r2SCAN meta-GGA gives BaSr2In4 (#71) an E above hull of 38 meV atom⁻¹, a crystal binding energy relative to isolated atoms of 2.74 eV/atom, a DOS(EF) of 0.49 per eV per atom, a γ_bare of 8.05 mJ/(mol K²) and a calculated density of 5.24 g/cm³.
r2SCAN meta-GGA gives LuNiAl (#189) an E above hull of 11 meV atom⁻¹, a crystal binding energy relative to isolated atoms of 4.82 eV/atom, a DOS(EF) of 0.66 per eV per atom, a γ_bare of 4.68 mJ/(mol K²) and a calculated density of 8.49 g/cm³. In experiments on it, the Sommerfeld coefficient is 6.39 mJ/(mol K²) (heat capacity).
r2SCAN meta-GGA gives Sr5PdAu2 (#140) an E above hull of 32 meV atom⁻¹, a crystal binding energy relative to isolated atoms of 3.06 eV/atom, a DOS(EF) of 0.63 per eV per atom, a γ_bare of 11.76 mJ/(mol K²), a calculated density of 5.94 g/cm³ and an E_form (SOC) of -0.577 eV/atom.
r2SCAN meta-GGA predicts that orthorhombic ditungsten carbide (W2C) has an E above hull of 110 meV atom⁻¹, a crystal binding energy relative to isolated atoms of 7.86 eV/atom, a DOS(EF) of 0.45 per eV per atom, a γ_bare of 3.21 mJ/(mol K²), a calculated density of 16.89 g/cm³ and an E_form (SOC) of 0.016 eV/atom. As measured, W2C (hexagonal) has a cohesive energy of 8.44 eV per atom (atomization energy from thermochemical data at 298 K) and a density of 17.34 g/cm³ (theoretical density). As measured, W2C (β) has a formation enthalpy of -26 kJ/mol, or -0.0898 eV/atom (single crystal).
r2SCAN meta-GGA gives V6WRe (P4/mmm) an E above hull of 9 meV atom⁻¹, a crystal binding energy relative to isolated atoms of 5.62 eV/atom, a DOS(EF) of 1.12 per eV per atom, a γ_bare of 21.04 mJ/(mol K²), a calculated density of 10.25 g/cm³ and an E_form (SOC) of -0.168 eV/atom.
r2SCAN meta-GGA gives EuGe2-type calcium disilicide (CaSi2) an E above hull of 20 meV atom⁻¹, a crystal binding energy relative to isolated atoms of 4.22 eV/atom, a DOS(EF) of 0.16 per eV per atom, a γ_bare of 1.11 mJ/(mol K²) and a calculated density of 2.49 g/cm³. In the lab, CaSi2 (C12, R-3m) shows a density of 2.5 g/cm³.
r2SCAN meta-GGA gives Ta2Ga2Al (#15) an E above hull of 80 meV atom⁻¹, a crystal binding energy relative to isolated atoms of 5.29 eV/atom, a DOS(EF) of 0.41 per eV per atom, a γ_bare of 4.80 mJ/(mol K²), a calculated density of 11.13 g/cm³ and an E_form (SOC) of -0.257 eV/atom.
r2SCAN meta-GGA predicts that ordered Mg0.8Zn0.2Pd (#123) has an E above hull of 4 meV atom⁻¹, a crystal binding energy relative to isolated atoms of 3.58 eV/atom, a DOS(EF) of 0.30 per eV per atom, a γ_bare of 1.40 mJ/(mol K²) and a calculated density of 7.53 g/cm³.
r2SCAN meta-GGA predicts that Ag5Zn (#8) has an E above hull of 13 meV atom⁻¹, a crystal binding energy relative to isolated atoms of 2.64 eV/atom, a DOS(EF) of 0.26 per eV per atom, a γ_bare of 3.66 mJ/(mol K²) and a calculated density of 9.99 g/cm³.
r2SCAN meta-GGA predicts that FeRu2Ir9 (#123) has an E above hull of 1 meV atom⁻¹, a crystal binding energy relative to isolated atoms of 6.85 eV/atom, a DOS(EF) of 0.75 per eV per atom, a γ_bare of 21.1 mJ/(mol K²), a calculated density of 19.72 g/cm³ and an E_form (SOC) of -0.072 eV/atom.
r2SCAN meta-GGA gives NdMo6Se8 (R-3) an E above hull of 0.0 meV atom⁻¹, a DOS(EF) of 0.55 per eV per atom, a γ_bare of 19.4 mJ/(mol K²) and a calculated density of 7.12 g/cm³.
r2SCAN meta-GGA gives Zr5Si4 (#92) an E above hull of 0.0 meV atom⁻¹, a crystal binding energy relative to isolated atoms of 6.19 eV/atom, a DOS(EF) of 0.52 per eV per atom, a γ_bare of 10.98 mJ/(mol K²) and a calculated density of 5.67 g/cm³. In experiments on it, the density is 5.682 g/cm³ (X-ray).
r2SCAN meta-GGA predicts that Sc2NiRh5B2 (#127) has an E above hull of 24 meV atom⁻¹, a crystal binding energy relative to isolated atoms of 5.98 eV/atom, a DOS(EF) of 0.47 per eV per atom, a γ_bare of 11.2 mJ/(mol K²) and a calculated density of 8.81 g/cm³.
r2SCAN meta-GGA predicts that MgIr (#221) has an E above hull of 107 meV atom⁻¹, a crystal binding energy relative to isolated atoms of 4.71 eV/atom, a DOS(EF) of 0.75 per eV per atom, a γ_bare of 3.52 mJ/(mol K²), a calculated density of 12.19 g/cm³ and an E_form (SOC) of -0.273 eV/atom.
r2SCAN meta-GGA predicts that Sr2PdAl3 (#166) has an E above hull of 98 meV atom⁻¹, a crystal binding energy relative to isolated atoms of 3.51 eV/atom, a DOS(EF) of 0.54 per eV per atom, a γ_bare of 7.56 mJ/(mol K²) and a calculated density of 4.50 g/cm³.
r2SCAN meta-GGA gives Zr8VSn2 (#71) an E above hull of 91 meV atom⁻¹, a crystal binding energy relative to isolated atoms of 5.37 eV/atom, a DOS(EF) of 0.80 per eV per atom, a γ_bare of 20.7 mJ/(mol K²), a calculated density of 6.94 g/cm³ and an E_form (SOC) of -0.217 eV/atom.